r2SCAN+rVV10 predicts that Nb3VS8 (space group #166) has a total magnetic moment per atom of 0.0 μ_B/atom. DFT-r2SCAN gives Ga3AlP4 (space group #215) a Ga RMS displacement per axis at 0 K of 0.042 Å, an Al RMS displacement per axis at 0 K of 0.050 Å and a P RMS displacement per axis at 0 K of 0.047 Å. r2SCAN+U predicts that Mn3O2F4 (space group #136) has a total magnetic moment per atom of 0.0 μ_B/atom. r2SCAN with HSE06 band edges predicts that O on As's site in ZrCuSiAs-type LaZnAsO (space group P4/nmm) has a (1+/1-) level relative to the valence band maximum of 0.78 eV and a (1+/1-) level's depth below the conduction band minimum of 0.53 eV.